DFT results

- Cs$_2$MgNbTe$_4$ (space group I$\bar{4}$2m, #121), double counting: fixed, bands: pbesol, kelvin: 600: PBEsol+DMFT at 600 K with a fixed double counting smaller of the magnetic-ion shares of the valence and conduction band edge states in DMFT, taken as 0 when no gap exists or a wide band sets it 0.00 %